formula; symmetry; system; theory; remark; result
SiO2/Si(110):C_Si, interface site, graded model; -; 1.59×10¹⁴ cm⁻²; DFT-r2SCAN; "energies inside the oxide are probably several eV too high; an idealized interface; this method failed its lab check"; "relative energy when substituting for Si in the bulk-like region of Si (main interface site = 0) 0.46 eV; energy on the substitutional site in the fifth atomic layer of Si relative to the main interface site 0.39 eV; ΔE (substituting for Si in Si atomic layer 2, relative to the main interface site) 0.00 eV; relative energy E_rel on a lattice site in the 1st atomic plane of Si (main interface site taken as zero) 1.89 eV; energy at the Si site in bulk SiO2 relative to the main interface site 5.65 eV; energy at the O site in bulk SiO2 relative to the main interface site 3.53 eV"
orthorhombic Y6PtCu5; Cmmm; -; DFT-r2SCAN; -; "R at λ = 450 nm 31 %; R at λ = 550 nm 40 %; R at λ = 633 nm 49 %; R at λ = 650 nm 54 %"